First-principles data

Q: What does first-order quasi-harmonic phonons in HSE06 (with r2SCAN's k-mesh correction) give for GaSiPN4 (No. 148)?
A: The HSE06 bulk modulus (Reuss average) at 300 K is 229.6 GPa, the HSE06 average coefficient of linear thermal expansion between 300 and 1000 K is 2.9 ppm/°C, the orientationally averaged CLTE at T = 300 K calculated with HSE06 is 1.5 ppm/°C, the HSE06-calculated mean Grüneisen constant at 300 K is 0.46, the rate of pressure rise with temperature at constant volume (HSE06, 300 K) is 1.00 MPa/K and the HSE06 equilibrium volume at 300 K with phonon contributions is 10.84 Å^3/atom.